First-principles data

Crystal & Space group & Theory & Mean atomic volume [A^3/atom] \\
\hline
NbFeSb & F-43m & DFT (PBE) & 18 \\